Computed values

compound, space group, method, resistivity at 300 K of a square wire 8 nm wide in r2SCAN [μΩ cm]
HfTiZnB₂ (hafnium titanium zinc boride), Amm2, r²SCAN, 28.5